Simulation summary

The (101) surface of CuMg6ZnO8 (P4/mmm) (ending in Mg2O2 over CuMgO2 and, on the other side, ending in MgZnO2 over Mg2O2) was studied in r2SCAN meta-GGA, where its mean surface energy equals 1.66 J/m² and its mean tensile surface stress averaged over directions equals 2.1 N/m.

The (0 0 1) face of CeErS3 (P2_1/m) (top layer Ce, then S and, on the other side, top layer S, then Er) was studied in r2SCAN meta-GGA, where its mean surface energy equals 0.67 J/m² and its mean tensile surface stress averaged over directions equals 0.7 N/m.

The (0001) face of Sc3Ru3GeP2 (P-62m) (top layer Ru3P2, then Sc3Ge and, on the other side, top layer Sc3Ge, then Ru3P2) was studied in r2SCAN meta-GGA, where its mean surface energy equals 2.41 J/m² and its mean tensile surface stress averaged over directions equals 1.8 N/m.

The (0001) surface of Sc3Rh4Zn (R-3m) (ending in Zn over Rh and, on the other side, ending in Rh over Sc) was studied in r2SCAN meta-GGA, where its mean surface energy equals 2.05 J/m² and its mean tensile surface stress averaged over directions equals 0.9 N/m.

The (0 0 1) face of Sr2ZrTiO6 (I4/m) (top layer Sr2O2, then ZrTiO4 and, on the other side, top layer ZrTiO4, then Sr2O2) was studied in r2SCAN meta-GGA, where its mean surface energy equals 1.22 J/m², its filled surface states above valence top equals 0.99 eV and its mean tensile surface stress averaged over directions equals 1.3 N/m.

Within r2SCAN meta-GGA, the (1 1 1) face of L21 LaAg2In (top layer La, then Ag and, on the other side, top layer Ag, then In) is found to have a mean surface energy of 0.97 J/m² and a mean tensile surface stress averaged over directions of 2.2 N/m.

Within r2SCAN meta-GGA, the (1 0 0) face of WNi4P16 (C2/c) (top layer P, then P and 2 Ni and, on the other side, top layer 2 P, then P) is found to have a mean surface energy of 0.81 J/m² and a mean tensile surface stress averaged over directions of 2.5 N/m.

The (101) surface of BaCoRhGe2 (I-4m2) (ending in Ge over Rh and, on the other side, ending in Ge over Co) was studied in r2SCAN meta-GGA, where its mean surface energy equals 1.14 J/m² and its mean tensile surface stress averaged over directions equals 0.3 N/m.

The (1 1 0) face of K3Ta2AsS11 (Cc) (top layer 2 S, then K and, on the other side, top layer S, then KAsS) was studied in r2SCAN meta-GGA, where its mean surface energy equals 0.26 J/m², its filled surface states above valence top equals 0.22 eV, its empty surface states below conduction bottom equals 0.21 eV and its mean tensile surface stress averaged over directions equals 0.0 N/m.

Within r2SCAN meta-GGA, the (001) surface of Tb2BiO2 (I4/mmm) (ending in Tb over 2 O and, on the other side, ending in Bi over Tb) is found to have a mean surface energy of 1.33 J/m² and a mean tensile surface stress averaged over directions of -0.2 N/m.

The (001) surface of Zr2TiPd4As4 (Pm) (ending in Zr over As and Pd and, on the other side, ending in As over Pd, Pd, As and Ti) was studied in r2SCAN meta-GGA, where its mean surface energy equals 1.46 J/m² and its mean tensile surface stress averaged over directions equals 1.2 N/m.

Within r2SCAN meta-GGA, the (1 0 1) face of chalcopyrite MgGeAs2 (top layer As, then Mg and, on the other side, top layer Mg, then As) is found to have a mean surface energy of 0.91 J/m² and a mean tensile surface stress averaged over directions of 2.0 N/m.